Calculated properties

ThMgSn [I4/mmm] by r2SCAN → cell volume 326.3 Å³, number of formula units Z 4, volume per atom 27.19 Å³
W$_{2}$CoCu [P4/mmm] by PBEsol → cell volume (Z = 1) 52.75 Å³, volume per atom 13.19 Å³
BaZrAl4Si3Ge [Pm] by vdW-DF-C09 → cell volume (Z = 1) 210.0 Å³, volume per atom 21.00 Å³
TaMnPt$_{2}$ [I4/mmm] by PET-OMat-S (machine-learned potential) → cell volume (8 atoms) 122.1 Å³
In$_{4}$GaAsSb$_{4}$ [Imm2] by LDA → cell volume 625.4 Å³, number of formula units Z 2
ordered AlAs$_{0.25}$P$_{0.75}$ [P-43m] by PBEsol → cell volume (8 atoms) 168.1 Å³
ordered Mg$_{0.4}$Hg$_{0.6}$S$_{0.8}$Se$_{0.2}$ [R3m] by optB86b-vdW → cell volume (hexagonal axes, 30 atoms) 766.1 Å³, volume per atom 25.54 Å³
In$_{5}$Ga$_{3}$Sb$_{8}$ [C2/m] by SevenNet-0 (machine-learned potential) → cell volume 871.8 Å³, number of formula units Z 2
HgHfF6 [P42/mcm] by HSE06 → cell volume 226.4 Å³, number of atoms in the cell 16
K$_{2}$Ni$_{2}$CrSe$_{4}$ [C2/m] by r2SCAN → cell volume (18 atoms) 400.5 Å³
Sr2Cr3As2O2 [I-4m2] by r²SCAN+rVV10 → cell volume (Z = 2) 299.6 Å³
PbSnTe$_{2}$ [R-3m] by PET-OMat-S (machine-learned potential) → cell volume (hexagonal axes) 410.7 Å³, number of formula units Z 3